First-principles data

When monoclinic Sn<sub>3</sub>HfO<sub>8</sub> (space group C2/m, #12) is calculated with r²SCAN, the ρ<sub>calc</sub> is 7.499 g/cm^3, the mean nearest-neighbor separation is 2.061 Å, the unit-cell parameter a is 9.559 Å, the lattice parameter b is 6.420 Å, the c-axis length is 4.782 Å and the conventional unit-cell parameter β is 90.18 deg.
When Ru2TcGa (space group Fm-3m) is calculated with r²SCAN, the ρ<sub>calc</sub> is 10.93 g/cm^3, the formation energy with respect to competing phases is 114 meV per atom, the cohesive energy is 5.52 eV atom⁻¹ and the N(E<sub>F</sub>) is 0.05 per eV per atom.